HSE gives β-CuGaO$_2$ (biaxially strained by -0.8% in the (010) plane) a longest distance from Cu to its first shell of neighbours of 2.314 Å and a strain normal to the (010) plane of 1.081 %.